Simulation summary

compound; space group; theory; calculated offset of the absorption onset above the band gap [eV]; energy at which direct absorption first reaches 10 per micrometre [eV]; direct absorption coefficient at 589 nm [per μm]; theoretical maximum power conversion efficiency of a 0.5 μm thick solar cell from direct absorption [%]
NaAg2AsS4; I-42m; r²SCAN shifted to the HSE06 gap; 0.24; 2.67; 0.00; 14.4